First-principles data

DFT (r2SCAN) gives Ca3Rh3Zn8 (Immm) a cell volume of 501.2 Å³ and a number of formula units Z of 2.
DFT (r2SCAN) predicts that LuPd2 (I4/mmm) has a cell volume (Z = 2) of 108.4 Å³.
DFT (r2SCAN) gives IrCuAl2 (P4/mmm) a cell volume of 52.68 Å³ and a number of atoms in the cell of 4.
rVV10 gives HfNbSe2Te2 (Cm) a cell volume of 322.3 Å³ and a number of atoms in the cell of 12.
DFT (r2SCAN) gives Ru2P (diruthenium phosphide) (Fm-3m) a cell volume (12 atoms) of 167.3 Å³.
MACE-MPA-0 (machine-learned potential) gives Ga2Al2PN3 (Fmm2) a cell volume of 421.7 Å³, a number of formula units Z of 4 and a volume per atom of 13.18 Å³.
DFT (r2SCAN) gives Ti3Co2PtGe3 (R32) a cell volume (hexagonal axes, 27 atoms) of 385.6 Å³ and a volume per atom of 14.28 Å³.
DFT (PBEsol) predicts that Nb2WMo4 (Fmm2) has a cell volume of 445.6 Å³ and a number of formula units Z of 4.